Task: estimate the r2SCAN+rVV10 result for hexagonal Pm(0001) deposited on cubic CaO(100) (remark: this method failed a lab check: work of separation).
Answer: ideal work of separation 0.964 J/m²

Task: estimate the r2SCAN result for Ca3Rh3Ge8 (C2/m, #12).
Answer: intraband plasma frequency 2.94 eV, rms band velocity at the Fermi level 4.09 ×10⁵ m/s, ρ0λ product 25.4 ×10⁻¹⁶ Ω m², ωp,min 2.16 eV, maximum plasma energy ħω_p 3.76 eV and resistivity scaling figure of merit ρλ for the best axis 16.3 ×10⁻¹⁶ Ω m²

Q: What does HSE06 give for Sc4SnTe4 (C2/m)?
A: The calculated band gap is 0.00 eV.

Q: What does r2SCAN with HSE06 band edges give for La_Ca in Ca3AlP3 (Pnma, #62) (growth environment most conducive to this defect, lattice site 4c (0.07, 0.25, 0.1))?
A: The defect formation energy at the valence band maximum (q = +1) is -0.88 eV and the defect formation energy at the valence band maximum (q = 0) is 0.66 eV.

Q: What does PBEsol give for BeS2 (Pa-3)?
A: The lowest zone-centre optic mode frequency (negative when imaginary) is 200.1 cm⁻¹, the average high-frequency dielectric constant is 9.616, the n∞ (orientational average) is 3.101 and the birefringence (ne − no) is 0.000.

Q: What does r2SCAN+rVV10 give for a disordered solid solution of HfxZr1−xS2 (x = 0.743) (P-3m1, #164)?
A: The enthalpy of mixing is 0.4 meV/atom, the interaction parameter Ω is 0.007 eV per shared site, the density is 5.42 g/cm³ and the volume expansion relative to Vegard's rule is 0.0 %.

Task: estimate the r2SCAN result for amorphous Si–Sr–Ti–O (19.3 at.% Si, 15.8 at.% Sr, 3.5 at.% Ti and 61.4 at.% O) (remark: a learned potential made the glass).
Answer: energy of formation -3.141 eV/atom

Q: What does r2SCAN give for YMg2In3 (Cmmm)?
A: The elastic constant C11 is 93.7 GPa, the elastic constant C12 is 30.4 GPa, the elastic constant C13 is 39.8 GPa, the elastic constant C22 is 90.5 GPa, the elastic constant C23 is 37.8 GPa and the elastic constant C33 is 98.7 GPa.

Q: What does r2SCAN+U give for MgScGaO4 (P2/c, #13)?
A: The volume per atom is 11.1 Å3/atom.

Q: What does r2SCAN give for LiYSe2 (R-3m, #166)?
A: The electron Fröhlich coupling constant is 1.61, the electron polaron binding energy is 57 meV, the e⁻ polaron eff. mass is 0.64 m_e, the Fröhlich coupling constant α for holes is 2.70, the polaron binding energy Ep (holes) is 96 meV and the effective LO phonon energy ħω_LO is 35 meV.

Q: What does r2SCAN+U, at 300 K with vibrations give for BaMoO3 (P4/mmm, #123)?
A: The vibrationally corrected r²SCAN+U equilibrium volume at 300 K is 13.75 Å3/atom.

Task: estimate the PBEsol result for Cd6S2SeTe3 (Cm, #8) (+2% equibiaxial strain in (001)).
Answer: volume per atom 30.3 Å3/atom

Q: What does r2SCAN+rVV10 give for V3Te2Se (Cmcm, #63)?
A: The calculated Eg^dir is 1.23 eV.

Q: What does r2SCAN give for Ba3Y2MoO9 (C2/c, #15)?
A: The O 2p PDOS per atom integrated over occupied states is 5.0 and the mean energy of the filled oxygen 2p states measured from the valence band edge is -1.61 eV.

Q: What does r2SCAN give for Mg2ZnP2 (P3m1, #156) (remark: signs depend on the cell's orientation)?
A: The optical-phonon contribution to the Pockels tensor element r22 is -0.53 pm/V, the optical-phonon contribution to the Pockels tensor element r33 is 0.47 pm/V, the optical-phonon contribution to the Pockels tensor element r51 is -0.43 pm/V and the optical-phonon contribution to the Pockels tensor element r13 is 0.19 pm/V.

Task: estimate the r2SCAN+U result for the (001) surface of Sr2CuNi2V3O12 (C2/c) (on: cation).
Answer: CO adsorption energy at a metal or metalloid cation site -1.46 eV